DFT results

With r2SCAN+U, we obtain for Ti13Sr2O22 (C2, no. 5) an electron density-of-states effective mass of 6.5 mₑ, an effective conduction band density of states (300 K) of 4.1e+20 cm⁻³, a gap to the next-higher conduction band in the same spin channel of 0.00 eV, an effective hole mass of 11 mₑ, an effective hole mass for density of states calculations of 6.8 mₑ and a hole effective density of states (Nv) at 300 K of 4.4e+20 cm⁻³.
Calculations on Y6Sr2RaO12 (P-6, no. 174) with r2SCAN yield a distance to the convex hull of 8 meV per atom, an energy of cohesion of 6.62 eV/atom, a ρ of 5.87 g/cc and a formation energy E_f calculated with spin–orbit coupling (SOC) of -3.581 eV/atom.
Calculations on Hf3C2N (P-3m1) with SevenNet-0 (machine-learned potential) (remark: without LO-TO splitting) yield a highest-frequency Γ mode without LO–TO splitting of 588 cm⁻¹.
With r2SCAN+rVV10 shifted to the HSE06 gap, we obtain for α-SnSe a calculated absorption onset relative to the band gap of 0.37 eV, a photon energy at which the direct absorption coefficient reaches 10 μm⁻¹ of 1.81 eV, an optical absorption coefficient for vertical transitions at a wavelength of 589 nm of 32 per μm and a photovoltaic efficiency limit of a 0.5 μm film from direct optical transitions of 22.8 %.
Calculations on Pb2As2O5 (P21/c) with r2SCAN yield an avg. Bader charge (Pb) of 1.40 e, an avg. Bader charge (As) of 1.72 e and an avg. Bader charge (O) of -1.25 e.
Calculations on Cs3KOBr2 (Immm) with HSE06 yield a calculated band gap of 1.8 eV.
Calculations on Ni2Pt3 (P-1) with r2SCAN yield a C45 of -8.3 GPa, a C46 of 5.0 GPa and a C56 of -3.9 GPa.
With r2SCAN, we obtain for RhW (Pmma, no. 51) a ρ of 16.30 g/cc, an energy relative to the most stable decomposition products of 56 meV per atom, an energy of cohesion of 6.84 eV/atom and a Fermi-level density of states of 0.69 per eV per atom.